Simulation summary

## MnPt6Sb [P4/mmm]
r²SCAN results
abs(m_spin) on Mn (SOC): 4.19 μB